{"compound": "SbAsO4", "space_group": "P21/m", "system": "self-trapped electron", "method": "r2SCAN+rVV10", "E_c − E_t [eV]": 3.29, "distortion energy E_dist [eV]": 2.11}